[r²SCAN+rVV10] IrLa4Te2Se (space group P2/m): Se-site Vzz = 0.81 ×10²¹ V/m², Se quadrupolar asymmetry parameter ηQ = 0.40
[r2SCAN] Ru2Mg2Si (space group P4/mbm): abs(CQ) for Ru = 55.9 MHz, frequency of the uppermost Ru NQR line = 16.0 MHz, Si-site Vzz = 8.99 ×10²¹ V/m², Si quadrupolar asymmetry parameter ηQ = 0.00
[r²SCAN+rVV10] I4/mmm In(101) on Pm-3m MgAg(110), fit 3: work of interfacial separation = 1.37 J m-2, shortest interfacial contact distance = 2.79 Å, work function of In minus that of MgAg = -0.187 eV
[AMSET without the carriers' screening of phonons (r²SCAN's bands fitted to HSE06's, with spin-orbit coupling)] chalcopyrite MgGeAs2: relative contribution of polar optical phonons to electron scattering in the pure crystal at 300 K = 94 %, thermoelectric power factor (PF) anisotropy ratio, best/worst axis, with electron doping optimised for the best axis (AMSET, T = 300 K) = 1.2, n-type PF_max at 300 K (AMSET, best axis) = 8.3 μW/(cm K²), electron conductivity σn at 300 K (10¹⁹ electrons/cm³, AMSET) = 883 S/cm, μe (n = 10¹⁹ cm⁻³, 300 K, AMSET) = 551 cm² V⁻¹ s⁻¹
[r2SCAN] SnCd2Rh3 (space group Cmmm): G = 69 GPa, Young's modulus E = 181 GPa
[LDA] C6H2B2Cl2O4 (space group P-1) (remark: doubtful): directionally averaged hole effective mass (harmonic mean) = 2.379 mₑ
[r²SCAN with HSE06 band edges] GaNdBaO4 (space group P212121), Ba-site K (KBa): spectral width of the emission at T = 300 K (e⁻ capture, initial q = 0) = 0.70 eV
[r2SCAN] Ir5NbTi2 (space group Pbam): CIELAB lightness = 80, CIE 1976 a* coordinate = 1, b* value = -2, CIELAB chroma C* = 3